Ca2Mg4SbBi3 (space group P3m1, #156) by r2SCAN → cell volume V (Z = 1) 296.7 Å³
CuO2 (space group P42/mnm) by LDA → cell volume V 54.81 Å³, number of formula units Z 2, volume per atom 9.135 Å³
Rb3Ba2W2O8(AsO4) (space group P1, #1) by r2SCAN0 → cell volume V (40 atoms) 821.6 Å³
SiGe (space group P3m1, #156) by PET-OMat-S (machine-learned potential) → cell volume V 175.8 Å³, number of formula units Z 4
MoNiAg2Al6 (space group Amm2, #38) by HSE06 → cell volume V 300.5 Å³, number of atoms in the cell 20
Mg6AlSn (space group Amm2, #38) by PBEsol → cell volume V (16 atoms) 345.9 Å³
La2Ti4O11 (space group P31c, #159) by r2SCAN → cell volume V 768.4 Å³, number of atoms in the cell 68, volume per atom 11.30 Å³
ThO(CN2) (space group C2/m, #12) by r2SCAN → cell volume V 262.6 Å³, number of formula units Z 4, volume per atom 13.13 Å³